| crystal | symmetry | case | theory | remark | result |
|---|---|---|---|---|---|
| B<sub>3</sub>NP<sub>2</sub> | Imm2 | uniaxial strain ε = +3.6% along [001] | GGA-PBEsol | - | lowest q = 0 optical phonon frequency ν<sub>opt</sub> (minus sign if imaginary) 286.4 cm-1; mean phonon thermal conductivity κ<sub>ph</sub> at a temperature of 300 K 106.8 W/m-K; orientation-averaged phonon thermal conductivity at 300 K for isotopically pure material 112.1 W/m-K |
| tetragonal UCaLiF8 | #82 | - | r²SCAN+U | - | formation energy from the elements -3.76 eV atom⁻¹ |
| ZrMoP | P-62m | - | DFT-LDA | - | calculated band gap 0.00 eV |
| BaCu3In3 | Pmmn | - | r²SCAN | - | Ba-site V<sub>zz</sub> -1.01 ×10²¹ V/m²; EFG asymmetry parameter η at the Ba site 0.09; Ba quadrupolar coupling constant C<sub>Q</sub> (absolute value) 5.77 MHz; highest pure quadrupole resonance frequency of barium 2.89 MHz |
| LaMnF6 | P-1 | - | HSE | - | maximum atomic magnetic moment μ<sub>max</sub> 3.24 Bohr magnetons; magnetization 0.00 T; energy gain of the FM state over the most stable alternative spin configuration -12 meV per magnetic atom |
| GaIn<sub>2</sub>MgSr | I-4m2 | - | r²SCAN | - | ρ × λ (worst axis) 46.8 ×10⁻¹⁶ Ω m² |
| AlPt<sub>3</sub>Mg<sub>3</sub> | Cmmm | - | r²SCAN | - | atomic volume 17.0 Å³/atom |
| Au<sub>3</sub>CaGe | P4/nmm | - | r²SCAN | - | CIE 1976 lightness 83; CIELAB a* 1; colour coordinate b* 9; CIELAB chroma C* 9 |
| CeLaBr<sub>5</sub> | P2<sub>1</sub>/m | - | r²SCAN+U | - | energy above the convex hull 1 meV/atom; theoretical density 4.91 g/cm^3 |
| CoMn<sub>3</sub> | Immm | - | r²SCAN | - | largest on-site spin moment (sphere-integrated) 3.48 Bohr magnetons |
| Ir<sub>2</sub>PuSi<sub>2</sub> | P4/nmm | - | optB86b-vdW+SOC | not the ground state | density of states within about 0.2 eV of the Fermi energy 1.546 states/eV per atom; highest spin moment of any atom 4.357 Bohr magnetons; largest orbital moment magnitude on any atom 2.806 Bohr magnetons |
| niobium pentafluoride (NbF<sub>5</sub>) | C2/m | - | HSE06+D3 | - | calculated band gap 7.15 eV |